[PET-OMat-S (machine-learned potential)] Br6Cs2PbZn (Pmm2): volume of the unit cell (Z = 1) = 390.0 Å³, volume per atom = 39.00 Å³
[DFT-PBEsol] GeSi14Sn (P-42m): unit cell volume (16 atoms) = 334.7 Å³
[DFT-r2SCAN] F9ThU (P422): cell volume (11 atoms) = 138.3 Å³, volume per atom = 12.57 Å³
[r2SCAN+rVV10] AgCdHgInS4 (I-4): volume of the unit cell = 396.3 Å³, number of formula units Z = 2
[MACE-MPA-0 (machine-learned potential)] CdHg4Se6Zn (Cm): cell volume V = 709.1 Å³, number of formula units Z = 2, volume per atom = 29.54 Å³
[DFT-r2SCAN] LaN2SeTa (P4mm): volume of the conventional unit cell (5 atoms) = 94.95 Å³, volume per atom = 18.99 Å³
[r2SCAN+D4] CuLiTe (P4/nmm): volume of the conventional unit cell = 112.6 Å³, number of atoms in the cell = 6
[r2SCAN+D3(BJ)] ClIO2Tl2 (Pmm2): unit-cell volume = 141.6 Å³, number of formula units Z = 1, volume per atom = 23.59 Å³